[GGA-PBEsol] KLaSn2S6 in P4/mmm: unit cell volume (Z = 1) = 244.8 Å³, volume per atom = 24.48 Å³
[PET-OMat-S+D3(BJ) (machine-learned potential)] wurtzite InSb in P63mc: conventional cell volume = 140.5 Å³, number of atoms in the cell = 4, volume per atom = 35.14 Å³
[GGA-PBE] CeTcSi2 in P-1: volume of the unit cell (16 atoms) = 297.1 Å³
[r²SCAN] Lu3PBi2 in P-3m1: volume of the unit cell (Z = 1) = 159.7 Å³